Calculated properties

- cubic HfSnF₆ in Fm-3m, cubic: r2SCAN unit cell volume 682.6 Å³, number of atoms in the cell 32
- tetragonal Pd₄Ag₂MgZn in P4/mmm, tetragonal: PBEsol unit-cell volume 119.7 Å³, number of formula units Z 1
- L12 Pt₃Zn: MACE-MPA-0 (machine-learned potential) unit cell volume (4 atoms) 60.56 Å³
- rhombohedral Sr₆MgHf(BO₃)₆ in R-3, rhombohedral: r2SCAN volume of the conventional unit cell (hexagonal axes) 1169 Å³, number of formula units Z 3